crystal & space group & case & method & remark & result \\
\hline
MgCdZn$_2$S$_4$ & I$\bar{4}$2m & - & PBEsol, with HSE06's band energies & - & acoustic phonons' share of the electrons' resistance, to the nearest 5% 0.00 %; momentum relaxation time of electrons 42 fs; electron mobility from full matrix elements, along the best axis 330 cm²/(V s); size of the Seebeck coefficient with 10¹⁸ electrons per cm³, by that model 250 μV/K; electrons' density-of-states mass on HSE06's bands 0.22 mₑ; electron mobility in the basal plane, where the crystal is tetragonal, trigonal or hexagonal 330 cm²/(V s) \\
YCdAl & P6$_3$/mmc & - & PET-OMat-S (machine-learned potential) & without LO-TO splitting & top optical phonon 270 cm⁻¹ \\
Sc4NiPd2Zn & R-3m & - & r2SCAN & - & mean Bader basin volume (Sc) 11.2 Å³; mean Bader basin volume (Ni) 21.6 Å³; mean Bader basin volume (Pd) 26.2 Å³; mean Bader basin volume (Zn) 21.2 Å³ \\
UFe3B2 & P6/mmm & +4.5% biaxial strain in the (0001) plane & PBEsol & - & lowest optical phonon at the zone centre (negative if imaginary) 76.49 cm⁻¹ \\